- CoCu2Nb (space group P4/mmm): DFT-LDA unit cell volume 49.22 Å³, number of formula units Z 1, volume per atom 12.30 Å³
- Hf4ZrN5 (space group R-3m): DFT (PBEsol) conventional cell volume (hexagonal axes) 342.6 Å³, number of formula units Z 3, volume per atom 11.42 Å³
- C6H6O4 (space group P21): r2SCAN+D3(BJ) cell volume 292.6 Å³, number of formula units Z 2
- L12 Fe3Ni (space group Pm-3m): SevenNet-0 (machine-learned potential) unit cell volume (4 atoms) 46.37 Å³, volume per atom 11.59 Å³
- MgTe2Zn (space group P3m1): DFT (PBEsol) cell volume (4 atoms) 122.5 Å³
- HOSc2 (space group I41/amd): r2SCAN meta-GGA unit-cell volume 181.4 Å³, number of formula units Z 4
- Ag2ScInBr6 (space group R3): optPBE-vdW volume of the unit cell (hexagonal axes) 928.3 Å³, number of atoms in the cell 30
- Cl6KPuTl (space group P-31c): r2SCAN+rVV10 unit-cell volume 593.6 Å³, number of formula units Z 2, volume per atom 32.98 Å³
- Ti2RuRh (space group Fm-3m): PET-OMat-S (machine-learned potential) unit cell volume 236.0 Å³, number of atoms in the cell 16
- Cu2HgPbS3Se (space group Cm): DFT (PBEsol) volume of the conventional unit cell 359.5 Å³, number of atoms in the cell 16, volume per atom 22.47 Å³
- Cl3GeI3Tl2 (space group R3m): PET-OMat-S (machine-learned potential) unit cell volume (hexagonal axes) 1005 Å³, number of atoms in the cell 27
- CrFeI4 (space group Cm): rev-vdW-DF2 unit-cell volume (Z = 2) 371.5 Å³, volume per atom 30.96 Å³
- CuHfPdSn2 (space group I-4m2): HSE06 hybrid DFT conventional cell volume (10 atoms) 193.2 Å³, volume per atom 19.32 Å³
- CoCuIrNi (space group P3m1): SevenNet-l3i5 (machine-learned potential) cell volume V 49.04 Å³, number of formula units Z 1
- EuGeLi2S4 (space group I-42m): r2SCAN+D4 unit cell volume 324.2 Å³, number of formula units Z 2
- O5TiW (space group Pmn21): DFT (PBE) volume of the unit cell (14 atoms) 188.2 Å³, volume per atom 13.45 Å³
- hafnium ditelluride (space group P-3m1): rev-vdW-DF2 cell volume V (3 atoms) 89.32 Å³
- Sr2PbO4 (space group Pbam): r2SCAN+rVV10 unit cell volume 216.9 Å³, number of atoms in the cell 14
- LaOsSi3 (space group I4mm): SCAN unit-cell volume (Z = 2) 180.8 Å³
- Cd2GeP4Sn (space group Aem2): DFT (PBEsol) unit cell volume 758.2 Å³, number of atoms in the cell 32
- Rh (space group Fm-3m): r2SCAN meta-GGA volume of the unit cell 54.88 Å³, number of atoms in the cell 4
- B2Os4RuTa2W (space group P4/mbm): DFT (PBE) volume of the conventional unit cell 270.0 Å³, number of formula units Z 2
- Fe2NiPd (space group P4/mmm): EAM (force field) unit cell volume (Z = 1) 49.86 Å³
- paracostibite cobalt antimony sulfide: r2SCAN meta-GGA unit cell volume 403.2 Å³, number of formula units Z 8, volume per atom 16.80 Å³
- Co4Sn (space group I4/m): r2SCAN meta-GGA cell volume (10 atoms) 127.7 Å³
- Ba2AuS2Br (space group R-3m): SCAN cell volume (hexagonal axes) 670.5 Å³, number of formula units Z 3, volume per atom 37.25 Å³
- CaAg2Zn2 (space group I4/mmm): SG4 volume of the conventional unit cell (Z = 2) 195.3 Å³
- GeSn5 (space group P3m1): DFT (PBEsol) cell volume V 196.8 Å³, number of formula units Z 1
- rock-salt hafnium carbide: r2SCAN meta-GGA unit cell volume (Z = 4) 99.94 Å³, volume per atom 12.49 Å³
- PdRhSi2 (space group Pmc21): r2SCAN meta-GGA volume of the unit cell (Z = 2) 113.8 Å³, volume per atom 14.23 Å³
- Na3Li3Sb2 (space group P-4m2): r2SCAN+rVV10 unit-cell volume 169.0 Å³, number of formula units Z 1
- SrY4Se5 (space group R-3m): PET-OMat-S (machine-learned potential) cell volume (hexagonal axes) 756.7 Å³, number of formula units Z 3